We ran r2SCAN + spin-orbit coupling on p-type carriers in hexagonal La<sub>3</sub>CuSnS<sub>7</sub> (lanthanum copper tin sulfide) (P6<sub>3</sub>) and found that its absolute Seebeck coefficient S(T = 300 K) at doping level N = 1e+18 cm⁻³ is 608 μV K⁻¹, its absolute Seebeck coefficient S(T = 300 K) at doping level N = 1e+19 cm⁻³ is 411 μV K⁻¹, its absolute Seebeck coefficient S(T = 300 K) at doping level N = 1e+20 cm⁻³ is 220 μV K⁻¹ and its absolute Seebeck coefficient S(T = 300 K) at doping level N = 1e+21 cm⁻³ is 57 μV K⁻¹. When p-type carriers in chalcopyrite silver gallium selenide (I-42d) is calculated with HSE06 + spin-orbit coupling, the absolute Seebeck coefficient S(T = 300 K) at doping level N = 1e+18 cm⁻³ is 436 μV K⁻¹, the absolute Seebeck coefficient S(T = 300 K) at doping level N = 1e+19 cm⁻³ is 250 μV K⁻¹, the absolute Seebeck coefficient S(T = 300 K) at doping level N = 1e+20 cm⁻³ is 118 μV K⁻¹ and the absolute Seebeck coefficient S(T = 300 K) at doping level N = 1e+21 cm⁻³ is 56 μV K⁻¹. We ran r2SCAN + spin-orbit coupling on p-type carriers in orthorhombic Ce(AsO<sub>4</sub>)F (Pnma) and found that its absolute Seebeck coefficient S(T = 300 K) at doping level N = 1e+18 cm⁻³ is 637 μV K⁻¹, its absolute Seebeck coefficient S(T = 300 K) at doping level N = 1e+19 cm⁻³ is 439 μV K⁻¹, its absolute Seebeck coefficient S(T = 300 K) at doping level N = 1e+20 cm⁻³ is 246 μV K⁻¹ and its absolute Seebeck coefficient S(T = 300 K) at doping level N = 1e+21 cm⁻³ is 85 μV K⁻¹. We ran r2SCAN + spin-orbit coupling on p-type carriers in α-neodymium metaborate and found that its absolute Seebeck coefficient S(T = 300 K) at doping level N = 1e+18 cm⁻³ is 668 μV K⁻¹, its absolute Seebeck coefficient S(T = 300 K) at doping level N = 1e+19 cm⁻³ is 470 μV K⁻¹, its absolute Seebeck coefficient S(T = 300 K) at doping level N = 1e+20 cm⁻³ is 276 μV K⁻¹ and its absolute Seebeck coefficient S(T = 300 K) at doping level N = 1e+21 cm⁻³ is 110 μV K⁻¹. We ran r2SCAN + spin-orbit coupling on n-type carriers in tetragonal CsAuI<sub>3</sub> perovskite (remark: The undoped crystal's own electrons and holes change the coefficient by 10 μV/K or more up to 10¹⁸ per cm³ at 600 K and up to 10¹⁹ at 900 K, and the second set's often at heavier doping and lower temperature too. Those values hang on the gap, and on giving electrons and holes the same relaxation time. r2SCAN usually makes a gap too narrow. HSE06 gives these bands a gap of 0.73 eV) and found that its absolute Seebeck coefficient S(T = 300 K) at doping level N = 1e+18 cm⁻³ is -499 μV K⁻¹, its absolute Seebeck coefficient S(T = 300 K) at doping level N = 1e+19 cm⁻³ is -301 μV K⁻¹, its absolute Seebeck coefficient S(T = 300 K) at doping level N = 1e+20 cm⁻³ is -113 μV K⁻¹ and its absolute Seebeck coefficient S(T = 300 K) at doping level N = 1e+21 cm⁻³ is -24 μV K⁻¹. We ran HSE06 + spin-orbit coupling on p-type carriers in orthorhombic Zn<sub>2</sub>PdO<sub>4</sub> (zinc palladium oxide) (Imma) and found that its absolute Seebeck coefficient S(T = 300 K) at doping level N = 1e+18 cm⁻³ is 567 μV K⁻¹, its absolute Seebeck coefficient S(T = 300 K) at doping level N = 1e+19 cm⁻³ is 370 μV K⁻¹, its absolute Seebeck coefficient S(T = 300 K) at doping level N = 1e+20 cm⁻³ is 183 μV K⁻¹ and its absolute Seebeck coefficient S(T = 300 K) at doping level N = 1e+21 cm⁻³ is 59 μV K⁻¹. We ran HSE06 + spin-orbit coupling on p-type carriers in rhombohedral BiSbTe<sub>2</sub>S (R3m) and found that its absolute Seebeck coefficient S(T = 300 K) at doping level N = 1e+19 cm⁻³ is 107 μV K⁻¹, its absolute Seebeck coefficient S(T = 300 K) at doping level N = 1e+20 cm⁻³ is 102 μV K⁻¹ and its absolute Seebeck coefficient S(T = 300 K) at doping level N = 1e+21 cm⁻³ is 40 μV K⁻¹. When holes in Pt3Sb (I4/mmm) is calculated with HSE06 + spin-orbit coupling, the absolute Seebeck coefficient S(T = 300 K) at doping level N = 1e+18 cm⁻³ is -5 μV K⁻¹, the absolute Seebeck coefficient S(T = 300 K) at doping level N = 1e+19 cm⁻³ is -5 μV K⁻¹, the absolute Seebeck coefficient S(T = 300 K) at doping level N = 1e+20 cm⁻³ is -5 μV K⁻¹ and the absolute Seebeck coefficient S(T = 300 K) at doping level N = 1e+21 cm⁻³ is -1 μV K⁻¹. When n-type carriers in orthorhombic magnesium selenate (MgSeO<sub>4</sub>) (Cmcm) is calculated with r2SCAN + spin-orbit coupling, the absolute Seebeck coefficient S(T = 300 K) at doping level N = 1e+18 cm⁻³ is -410 μV K⁻¹, the absolute Seebeck coefficient S(T = 300 K) at doping level N = 1e+19 cm⁻³ is -219 μV K⁻¹ and the absolute Seebeck coefficient S(T = 300 K) at doping level N = 1e+20 cm⁻³ is -73 μV K⁻¹. We ran r2SCAN + spin-orbit coupling on electrons in La3Ta2N5Se2 (I4/mmm) (remark: The undoped crystal's own electrons and holes change the coefficient by 10 μV/K or more up to 10¹⁸ per cm³ at 600 K and up to 10¹⁹ at 900 K, and the second set's often at heavier doping and lower temperature too. Those values hang on the gap, and on giving electrons and holes the same relaxation time. r2SCAN usually makes a gap too narrow. HSE06 gives these bands a gap of 0.72 eV) and found that its absolute Seebeck coefficient S(T = 300 K) at doping level N = 1e+18 cm⁻³ is -385 μV K⁻¹, its absolute Seebeck coefficient S(T = 300 K) at doping level N = 1e+19 cm⁻³ is -188 μV K⁻¹, its absolute Seebeck coefficient S(T = 300 K) at doping level N = 1e+20 cm⁻³ is -34 μV K⁻¹ and its absolute Seebeck coefficient S(T = 300 K) at doping level N = 1e+21 cm⁻³ is -34 μV K⁻¹. When p-type carriers in trigonal MgSb<sub>4</sub>Te<sub>7</sub> (P-3m1) is calculated with r2SCAN + spin-orbit coupling (remark: The undoped crystal's own electrons and holes change the coefficient by 10 μV/K or more up to 10¹⁸ per cm³ at 300 K, up to 10¹⁹ at 600 K and up to 10²⁰ at 900 K, and the second set's often at heavier doping and lower temperature too. Those values, of which some even have their sign reversed, hang on the gap, and on giving electrons and holes the same relaxation time. r2SCAN can close a real gap. HSE06 gives these bands a gap of 0.12 eV), the absolute Seebeck coefficient S(T = 300 K) at doping level N = 1e+18 cm⁻³ is 78 μV K⁻¹. When p-type carriers in orthorhombic Cs<sub>2</sub>HgSe<sub>2</sub> (cesium mercury selenide) (Pbam) is calculated with HSE06 + spin-orbit coupling, the absolute Seebeck coefficient S(T = 300 K) at doping level N = 1e+18 cm⁻³ is 656 μV K⁻¹, the absolute Seebeck coefficient S(T = 300 K) at doping level N = 1e+19 cm⁻³ is 459 μV K⁻¹, the absolute Seebeck coefficient S(T = 300 K) at doping level N = 1e+20 cm⁻³ is 267 μV K⁻¹ and the absolute Seebeck coefficient S(T = 300 K) at doping level N = 1e+21 cm⁻³ is 102 μV K⁻¹.